Calculated properties

When RuCo4La in No. 65 is calculated with DFT-r2SCAN, the volume of the unit cell is 183.7 Å³, the number of formula units Z is 2 and the volume per atom is 15.31 Å³.
We ran MACE-MPA-0 (machine-learned potential) on TaNb2TiO8 in No. 6 and found that its volume of the unit cell (Z = 1) is 142.5 Å³.